Computed values

| crystal | symmetry | functional | result |
|---|---|---|---|
| orthorhombic HfAu3 | Pmmn, orthorhombic | r2SCANh | unit cell volume (Z = 2) 143.0 Å³ |
| cubic AgAl4BS8 | F-43m, cubic | DFT-r2SCAN | volume of the conventional unit cell 977.2 Å³; number of formula units Z 4; volume per atom 17.45 Å³ |
| monoclinic Rb2UWSb2O12 | C2/m, monoclinic | DFT-r2SCAN | unit cell volume (36 atoms) 579.6 Å³ |
| rhombohedral LaBiAl2O6 | R3, rhombohedral | DFT-r2SCAN | unit-cell volume (hexagonal axes, Z = 3) 328.5 Å³ |
| TlSe-type TlS | - | r2SCAN+rVV10 | unit cell volume 412.8 Å³; number of formula units Z 8 |
| tetragonal La2MgPd4Al3 | P-4m2, tetragonal | DFT-r2SCAN | cell volume (10 atoms) 201.8 Å³ |
| trigonal NiCo2Si2 | P3m1, trigonal | DFT-r2SCAN | unit cell volume (Z = 1) 57.81 Å³; volume per atom 11.56 Å³ |
| cristobalite-type BPO4 | - | PBE+D3 | unit cell volume (Z = 2) 127.1 Å³; volume per atom 10.59 Å³ |
| monoclinic InGa2Al2AsSb4 | C2, monoclinic | DFT-PBEsol | cell volume V 1144 Å³; number of formula units Z 4 |
| tetragonal Rh2IrPt | P4/mmm, tetragonal | DFT-r2SCAN | cell volume V (4 atoms) 56.92 Å³ |
| trigonal W4SSe7 | P3m1, trigonal | PBE+D3(BJ) | unit cell volume 233.8 Å³; number of formula units Z 1 |
| hexagonal MoReTe4 | P-6m2, hexagonal | rVV10 | unit-cell volume (Z = 1) 161.1 Å³ |
| tetragonal SrCaO2 | I41/amd, tetragonal | DFT-r2SCAN | volume of the conventional unit cell 248.2 Å³; number of formula units Z 4; volume per atom 15.51 Å³ |
| Bi3TeSe2 | P-3m1 | GFN1-xTB (tight binding) | unit cell volume 337.4 Å³; number of formula units Z 2 |
| wurtzite ZnTe | - | PET-OMAD-S+D3(BJ) (machine-learned potential) | volume of the conventional unit cell 107.9 Å³; number of formula units Z 2 |
| rhombohedral TaSiC2 | R3m, rhombohedral | PET-OMat-S (machine-learned potential) | volume of the conventional unit cell (hexagonal axes, Z = 3) 148.9 Å³; volume per atom 12.41 Å³ |